Simulation summary

According to PBEsol+SOC, Li₂InNiF₈ (Cmmm, no. 65) (under an applied pressure of 3 GPa) has a largest spin moment on one atom of 0.791 μB and a largest orbital moment on one atom, in size of 0.040 μB.